First-principles data

At the LDA level, KCaI2Br (space group #1) (remark: doubtful: it includes the strain energy of another functional's geometry) shows a mixing energy relative to KCaBr3 and KCaI3 in the R-3 structure of 7.004 meV/atom.